DFT results

Compound & Space group & Functional & Remark & Result \\
\hline
Ta & Im-3m & DFT (PBEsol) & - & unit cell volume (2 atoms) 35.36 Å³ \\
NaAlSnPbO$_{6}$ & R3, rhombohedral & r2SCAN meta-GGA & - & unit cell volume (hexagonal axes, Z = 3) 351.7 Å³ \\
HfMnP & Pnma, orthorhombic & DFT (PBE) & - & unit cell volume (12 atoms) 171.0 Å³; volume per atom 14.25 Å³ \\
Y$_{2}$FeIr$_{3}$ & R$\bar{3}$m, rhombohedral & r2SCAN meta-GGA & - & unit cell volume (hexagonal axes) 315.0 Å³; number of formula units Z 3 \\
SnPbTi2O6 & I4mm & DFT (PBEsol) & - & unit cell volume 258.8 Å³; number of formula units Z 2 \\
ZnAlSbTe & Cm, monoclinic & PET-OMat-S+D3(BJ) (machine-learned potential) & - & unit cell volume 229.3 Å³; number of atoms in the cell 8 \\
BaLaMnF$_{7}$ & Pc, monoclinic & r2SCAN+U & - & unit cell volume (Z = 4) 584.0 Å³ \\
alpha-Ti & P63/mmc & DFT (PBEsol) & - & unit cell volume 33.39 Å³; number of atoms in the cell 2 \\
Cd$_{4}$STe$_{3}$ & P$\bar{4}$3m, cubic & PBEsol+D3(BJ) & - & unit cell volume 246.1 Å³; number of formula units Z 1; volume per atom 30.76 Å³ \\
NaGaGeSe$_{2}$S$_{2}$ & C2, monoclinic & HSE06 hybrid DFT & - & unit cell volume 366.0 Å³; number of atoms in the cell 14; volume per atom 26.14 Å³ \\
Mg3ZnSe4 & I-42m & r2SCAN meta-GGA & - & unit cell volume 406.1 Å³; number of formula units Z 2 \\
TlGaSe2 & I4/mcm & r2SCAN meta-GGA & - & unit cell volume 426.8 Å³; number of atoms in the cell 16 \\
Hf3Sc3Ru4Ga2 & I4/mmm & OFR2 & - & unit cell volume (Z = 2) 405.2 Å³ \\
ordered Ge$_{0.25}$Si$_{0.75}$ & R3m, rhombohedral & GFN1-xTB (tight binding) & - & unit cell volume (hexagonal axes) 270.4 Å³; number of atoms in the cell 12 \\
AgIn$_{2}$ & Fm$\bar{3}$m, cubic & DFT-LDA & - & unit cell volume (12 atoms) 269.8 Å³ \\
orthorhombic strontium stannate & Pnma, orthorhombic & r2SCAN meta-GGA & - & unit cell volume 265.0 Å³; number of atoms in the cell 20 \\
Nb$_{2}$Mo$_{4}$PdHg$_{5}$C$_{4}$ & R$\bar{3}$m, rhombohedral & r2SCAN meta-GGA & - & unit cell volume (hexagonal axes, 96 atoms) 1453 Å³ \\
Ti3C2Ta & P63/mmc & SCAN+rVV10 & - & unit cell volume 153.8 Å³; number of formula units Z 2 \\
B32 sodium thallide & - & PET-OMat-S (machine-learned potential) & - & unit cell volume 448.6 Å³; number of atoms in the cell 16 \\
InGa$_{3}$Al$_{2}$P$_{2}$As$_{4}$ & P1, triclinic & PET-OMat-S (machine-learned potential) & - & unit cell volume (12 atoms) 282.8 Å³ \\
Pd2IBrCl2 & P1 & r2SCAN+rVV10 & - & unit cell volume (6 atoms) 151.7 Å³ \\
C$_{4}$H$_{7}$N$_{3}$Se$_{2}$ & P2$_{1}$/c, monoclinic & rVV10 & doubtful: the cells may differ in a second way, such as a distortion that only some of them made, so their differences needn't come from the stated change & unit cell volume 748.2 Å³; number of formula units Z 4; volume per atom 11.69 Å³ \\
Hf3MoTi2N6 & C2/m & PET-OMAD-S (machine-learned potential) & - & unit cell volume (24 atoms) 252.1 Å³ \\
YCuS$_{2}$ & P3m1, trigonal & DFT (PBEsol) & - & unit cell volume (Z = 1) 77.97 Å³ \\
MnAlSi & P4/nmm, tetragonal & SevenNet-0 (machine-learned potential) & - & unit cell volume (6 atoms) 83.37 Å³; volume per atom 13.90 Å³ \\
kesterite-type copper nickel tin sulfide & - & r2SCAN meta-GGA & - & unit cell volume 305.0 Å³; number of atoms in the cell 16 \\
2H-silver aluminum oxide & - & DFT-LDA & - & unit cell volume (8 atoms) 85.33 Å³ \\
YNi2P2 & I4/mmm & DFT (PBEsol) & - & unit cell volume (10 atoms) 136.4 Å³ \\
Pb4CdSTe4 & R-3m & DFT-LDA & - & unit cell volume (hexagonal axes) 879.3 Å³; number of formula units Z 3 \\
NbCu$_{5}$ & Cmmm, orthorhombic & DFT (PBEsol) & - & unit cell volume 150.2 Å³; number of formula units Z 2; volume per atom 12.52 Å³ \\
AlCr(BO3)2 & R-3 & r2SCAN+U & - & unit cell volume (hexagonal axes) 248.7 Å³; number of formula units Z 3 \\
Y3Si & Pm-3m & PET-MAD-S 1.6 (machine-learned potential) & - & unit cell volume 100.0 Å³; number of formula units Z 1 \\